Computed values

monoclinic CsRbBr$_4$ (#12) by hybrid DFT (HSE06) -> unit cell volume 1096 Å³, number of atoms in the cell 24
Sn3Ge (I-42d) by DFT (r2SCAN) -> unit cell volume 406.2 Å³, number of formula units Z 4, volume per atom 25.39 Å³
trigonal Ge$_5$SnS$_5$Te (#156) by rVV10 -> unit cell volume (Z = 1) 300.0 Å³
monoclinic Li$_9$Cr$_2$N$_7$ (#5) by DFT (r2SCAN) -> unit cell volume (Z = 2) 344.2 Å³, volume per atom 9.560 Å³
monoclinic CdZn$_5$S$_4$Te$_2$ (#8) by PET-MAD-S 1.6 (machine-learned potential) -> unit cell volume (24 atoms) 560.5 Å³
trigonal Ta$_2$Nb$_2$CN (#164) by DFT-PBEsol -> unit cell volume (Z = 1) 81.08 Å³
CuAl2-type Zr$_2$Rh by DFT (r2SCAN) -> unit cell volume (12 atoms) 238.6 Å³
Pb2MgUO6 (lead magnesium uranium oxide) (R3, No. 146) by DFT (r2SCAN) -> unit cell volume (hexagonal axes, 30 atoms) 425.4 Å³
orthorhombic PbHfO$_3$ (#62) by r2SCAN+rVV10 -> unit cell volume 294.8 Å³, number of formula units Z 4, volume per atom 14.74 Å³
Pt3Se4Te2 (P-3m1) by PBE+D3(BJ) -> unit cell volume (Z = 1) 191.0 Å³
trigonal TaGe$_2$Sb (#156) by rev-vdW-DF2 -> unit cell volume 296.1 Å³, number of atoms in the cell 12
monoclinic Ba$_4$PI$_2$Br$_3$ (#8) by PET-OMat-S (machine-learned potential) -> unit cell volume (20 atoms) 911.0 Å³, volume per atom 45.55 Å³
trigonal GaBNP (#156) by rev-vdW-DF2 -> unit cell volume (Z = 1) 47.54 Å³, volume per atom 11.88 Å³
beta-InSe (P63/mmc) by DFT (LDA) -> unit cell volume (Z = 4) 227.6 Å³
monoclinic K$_3$BAs$_2$ (#15) by DFT-PBEsol -> unit cell volume 724.1 Å³, number of atoms in the cell 24
Nb3Cr2In (P63/mmc) by DFT (r2SCAN) -> unit cell volume (12 atoms) 207.7 Å³
triclinic In$_4$Si (#2) by DFT (r2SCAN) -> unit cell volume (10 atoms) 252.3 Å³
tetragonal ZrAu$_2$ (#139) by hybrid DFT (HSE06) -> unit cell volume (6 atoms) 112.0 Å³
InBi (P63mc) by TM -> unit cell volume 151.3 Å³, number of formula units Z 2, volume per atom 37.82 Å³
Ba7Cu8PdSi16O48 (Cm) by hybrid DFT (HSE06) -> unit cell volume 2226 Å³, number of atoms in the cell 160
rhombohedral InGa$_3$Al$_3$Sb$_7$ (#160) by PET-OMat-S+D3(BJ) (machine-learned potential) -> unit cell volume (hexagonal axes, Z = 3) 1252 Å³
orthorhombic TaNi$_3$ (#69) by DFT (r2SCAN) -> unit cell volume (Z = 4) 192.5 Å³
rhombohedral TiSi$_2$C$_3$ (#160) by hybrid DFT (HSE06) -> unit cell volume (hexagonal axes, Z = 3) 188.1 Å³
monazite SmPO$_4$ by revPBE+D3 -> unit cell volume (24 atoms) 287.3 Å³, volume per atom 11.97 Å³
GdPt5Al2 (I4/mmm) by PET-OMat-S (machine-learned potential) -> unit cell volume 260.2 Å³, number of formula units Z 2
trigonal Ge$_3$Sn (#156) by r2SCAN+D3(BJ) -> unit cell volume (8 atoms) 204.1 Å³, volume per atom 25.52 Å³
rhombohedral Mg$_4$S$_3$Te (#160) by DFT-PBEsol -> unit cell volume (hexagonal axes, 24 atoms) 598.6 Å³
C3H5AuFN (No. 11) by rVV10 -> unit cell volume (22 atoms) 232.1 Å³
rhombohedral BaIn$_2$O$_4$ (#166) by r2SCAN+rVV10 -> unit cell volume (hexagonal axes, Z = 3) 358.3 Å³
orthorhombic MgMnFe (#38) by DFT (r2SCAN) -> unit cell volume (Z = 8) 369.4 Å³
orthorhombic NaNiF$_3$ (#62) by r2SCAN+rVV10 -> unit cell volume 220.8 Å³, number of formula units Z 4
rhombohedral SrReO$_3$ (#167) by DFT (r2SCAN) -> unit cell volume (hexagonal axes) 375.0 Å³, number of formula units Z 6, volume per atom 12.50 Å³